Crystal  Space group  System  Functional  Remark  Result
AlSbSe₃  C2/m, No. 12  -  N12  doubtful: it includes the strain energy of another functional's geometry  enthalpy of formation -0.4 eV per atom
C₁₀H₈AgClN₂  C2/c, No. 15  mobile electrons  HSE06+SOC  The electrons are so heavy that they may hop rather than move in bands, which the calculation assumes  (PF/τ)_max (300 K) 5.8 ×10¹⁰ W/(m K² s); (PF/τ)_max (600 K) 6.0 ×10¹⁰ W/(m K² s); (PF/τ)_max (900 K) 5.3 ×10¹⁰ W/(m K² s)
SmCo2Si2  I4/mmm  -  DFT (r2SCAN)  -  V_zz at the Co nucleus -4.25 ×10²¹ V/m²; Co-site field-gradient asymmetry parameter 0.00; magnitude of the Co quadrupole coupling constant 43.1 MHz; Co NQR frequency ν_NQR (highest line) 9.24 MHz; V_zz at the Si nucleus 2.60 ×10²¹ V/m²; Si-site field-gradient asymmetry parameter 0.00
GdNbO4  I41/a  (001) surface, ending in 2 O over GdNb  DFT (r2SCAN)  -  magnetic moment within the atomic spheres of the uppermost Gd atoms 6.85 μ_B